First-principles data

FO4Rb3W (I4/mcm) was studied in GGA-PBEsol, where its magnetic moment per atom equals 0.0 μB per atom.
Within r2SCAN meta-GGA, H2S2Sr (R-3m) is found to have a D_calc of 2.31 g/cm3, a ΔE vs. competing phases of 127 meV/atom and a cohesive energy E_c of 3.44 eV atom⁻¹.
InN2Sc (R3m) (at 2.5 GPa) was studied in GGA-PBEsol, where its mean atomic volume equals 15 Å3/atom.
Within HSE06 hybrid DFT, trigonal F6Li2Zr is found to have a magnetic moment per atom of 0.0 μB per atom.